DFT results

When orthorhombic barium orthosilicate is calculated with HSE06, the computed least direct gap is 6.43 eV.
We ran r²SCAN on LiScPd2 (Fm-3m) and found that its density is 6.99 g/cm³, its energy above competing phases is 26 meV/atom, its cohesive energy is 4.17 eV/atom and its states at Fermi level is 0.45 per eV per atom.
When SrNiAuZn2 (Cmcm) is calculated with HSEsol, the transverse speed of sound in a polycrystal is 1.579 km/s and the elastic Debye temperature is 198.6 K.
We ran r²SCAN+rVV10 on Y5BiSe4 (C2/m) and found that its band centre from the Fermi level (filled shells, Se 4p) is -5.26 eV.
When NaMgAsO4 (Pnma) is calculated with HSE06, the computed least direct gap is 5.63 eV and the computed band gap with spin-orbit coupling is 5.63 eV.
We ran r²SCAN with HSE06 band edges on interstitial Li in auric oxide (Fdd2) (reservoirs: phases into which the host would decompose) (remark: further charges may be stable) and found that its formation energy with Fermi level in mid gap is 1.20 eV.
When BaMn2(PO4)2 (R-3) (calculated at 300 K) is calculated with r²SCAN+U, the median free path (heat carriers) is 9.3 nm, the median speed (heat carriers) is 2.5 km/s and the median lifetime (heat carriers) is 4.2 ps.
When GeP2Se6 (R3) is calculated with r²SCAN and r²SCAN+rVV10, the highest polar longitudinal frequency is 471 cm-1.
We ran r²SCAN on LiYF4 (I41/a) (at 600 K) and found that its frequency below which heat is carried in 100 nm grains (50%) is 70 cm-1 and its frequency below which heat is carried in 100 nm grains (90%) is 270 cm-1.
When ThMgSn (I4/mmm) is calculated with r²SCAN, the interband ε2 (3 eV) is 17 and the interband ε2 (5 eV) is 9.7.
We ran r²SCAN on LiPtIn2 (Fm-3m) and found that its formation energy is -0.59 eV per atom.
When Ta4Nb3Rh (P4/mmm) is calculated with r²SCAN, the width of hyperbolic range is 0.00 eV and the mean interband ε2 from 800 to 2500 nm is 57.
We ran r²SCAN on InTaS2 (P-6m2) and found that its formation energy is -1.01 eV per atom.
We ran r²SCAN on La5Ru2Pd (I4/mcm) (remark: elastically unstable) and found that its elastic constant (C11) is 75.0 GPa, its elastic constant (C12) is 51.6 GPa, its elastic constant (C13) is 38.9 GPa, its elastic constant (C33) is 59.9 GPa, its elastic constant (C44) is -6.7 GPa and its elastic constant (C66) is 10.9 GPa.
When alpha-osmium tetraphosphide (calculated at 600 K) is calculated with r²SCAN, the lattice thermal conductivity is 9.5 W/(m K), the isotopically pure lattice thermal conductivity is 9.6 W/(m K), the lattice thermal conductivity in 100 nm grains is 5.5 W/(m K), the lattice thermal diffusivity is 3.8 mm²/s, the isochoric heat capacity is 2.52 MJ/(m³ K) and the heat capacity weighted anharmonic linewidth percent of frequency is 1.2.
We ran HSE06 with spin–orbit coupling on hole-type charge carriers in aluminium sulfide (R-3c) and found that its Seebeck coefficient at 300 K (doping 1e+18 per cm³) is 610 μV/K, its Seebeck coefficient at 300 K (doping 1e+19 per cm³) is 412 μV/K, its Seebeck coefficient at 300 K (doping 1e+20 per cm³) is 220 μV/K and its Seebeck coefficient at 300 K (doping 1e+21 per cm³) is 72 μV/K.